[r²SCAN] MnFeCoGe (space group F-43m): energy above hull = 158 meV/atom, cohesive energy = 4.17 eV/atom, states at Fermi level = 0.86 per eV per atom, unenhanced Sommerfeld coefficient = 8.08 mJ/(mol K²), density = 8.30 g/cm³
[r²SCAN] Ni5Cu (space group P4/mmm): energy above hull = 24 meV/atom, cohesive energy = 4.50 eV/atom, states at Fermi level = 1.13 per eV per atom, unenhanced Sommerfeld coefficient = 15.90 mJ/(mol K²), density = 9.28 g/cm³
[r²SCAN] Y2Pd3Ag4 (space group C2/m): energy above hull = 66 meV/atom, cohesive energy = 4.03 eV/atom, states at Fermi level = 0.41 per eV per atom, unenhanced Sommerfeld coefficient = 8.82 mJ/(mol K²), density = 9.28 g/cm³
[r²SCAN] NiRh4In5 (space group P4/mmm): energy above hull = 26 meV/atom, cohesive energy = 4.27 eV/atom, states at Fermi level = 0.38 per eV per atom, unenhanced Sommerfeld coefficient = 9.0 mJ/(mol K²), density = 10.71 g/cm³
[r²SCAN] Cu2GaSeS2 (space group Cc): energy above hull = 6 meV/atom, cohesive energy = 3.72 eV/atom, states at Fermi level = 0.49 per eV per atom, unenhanced Sommerfeld coefficient = 6.84 mJ/(mol K²), density = 4.91 g/cm³
[r²SCAN] Ca3SbO6 (space group C2/m): energy above hull = 81 meV/atom, cohesive energy = 5.09 eV/atom, states at Fermi level = 0.16 per eV per atom, unenhanced Sommerfeld coefficient = 3.8 mJ/(mol K²), density = 4.11 g/cm³, formation energy with spin-orbit coupling = -2.502 eV/atom
[r²SCAN] Ba6MgAg2 (space group Immm): energy above hull = 3 meV/atom, cohesive energy = 2.32 eV/atom, states at Fermi level = 0.81 per eV per atom, unenhanced Sommerfeld coefficient = 17.10 mJ/(mol K²), density = 4.26 g/cm³
[r²SCAN] D023-VAl3 (space group I4/mmm): energy above hull = 77 meV/atom, cohesive energy = 4.12 eV/atom, states at Fermi level = 0.49 per eV per atom, unenhanced Sommerfeld coefficient = 4.60 mJ/(mol K²), density = 3.78 g/cm³
[r²SCAN] Sc2Pd4Au3 (space group C2/m): energy above hull = 44 meV/atom, cohesive energy = 4.59 eV/atom, states at Fermi level = 0.46 per eV per atom, unenhanced Sommerfeld coefficient = 9.72 mJ/(mol K²), density = 12.3 g/cm³, formation energy with spin-orbit coupling = -0.739 eV/atom
[r²SCAN] SmMgGa (space group P-62m): energy above hull = 0.0 meV/atom, states at Fermi level = 0.11 per eV per atom, unenhanced Sommerfeld coefficient = 0.75 mJ/(mol K²), density = 5.77 g/cm³
[r²SCAN] LaMg2Sn (space group P4/mmm): energy above hull = 91 meV/atom, cohesive energy = 3.09 eV/atom, states at Fermi level = 0.41 per eV per atom, unenhanced Sommerfeld coefficient = 3.92 mJ/(mol K²), density = 4.73 g/cm³, formation energy with spin-orbit coupling = -0.441 eV/atom
[r²SCAN+rVV10] Pu3Sb (space group Pm-3m): energy above hull = 0.0 meV/atom, cohesive energy = 4.13 eV/atom, states at Fermi level = 3.00 per eV per atom, unenhanced Sommerfeld coefficient = 28.24 mJ/(mol K²), density = 13.4 g/cm³, formation energy with spin-orbit coupling = -0.587 eV/atom